First-principles data

compound	symmetry	functional	ΔE$_{f}$ [eV atom⁻¹]	measured
Pd$_{3}$Sn$_{2}$Ge	P2$_{1}$/m, no. 11	r²SCAN	-0.4	-
Ti$_{2}$Rh$_{2}$Cu$_{2}$InAl	P$\bar{4}$m2, no. 115	r²SCAN	-0.6	-
praseodymium scandate	Pnma, no. 62	revPBE+D3	-3.5	-
anglesite (PbSO4)	Pnma	optB86b-vdW	-1.5	formation enthalpy -219.9 kcal/mol (BaSO4 type, 298 K)
lanthanum tantalum oxynitride	Fmmm, no. 69	r²SCAN	-2.2	-
ordered inverse spinel magnesium orthotitanate	-	r²SCAN	-3.2	Mg2TiO4 (Fd-3m): formation enthalpy -2165 kJ/mol (298 K)
schafarzikite (FeSb$_{2}$O$_{4}$)	-	r2SCAN+rVV10	-1.4	-
BaPr$_{2}$In$_{2}$O$_{7}$	P4$_{2}$/mnm, no. 136	r²SCAN	-2.8	-